First-principles data

| Compound | Space group | Theory | Result |
|---|---|---|---|
| YAgIn | Pnma, No. 62 | r2SCAN meta-GGA | volume per atom 24 A^3/atom |
| YZrZn | Cmcm | r2SCAN meta-GGA | Fermi-level DOS projected onto Y 4d orbitals (per eV per Y atom) 0.78; Fermi-level DOS projected onto Zr 4d orbitals (per eV per Zr atom) 1.16; Fermi-level DOS projected onto Zn 3d orbitals (per eV per Zn atom) 0.014 |